First-principles data

B2CeRu2 (No. 70) | DFT (r2SCAN) | cell volume: 587.2 Å³ | number of formula units Z: 8
Pb5Si2Sn (No. 82) | hybrid DFT (HSE06) | cell volume (16 atoms): 550.3 Å³